double perovskite YBa2SbO6 / DFT (PBEsol) / volume of the unit cell 592.2 Å³ / number of formula units Z 4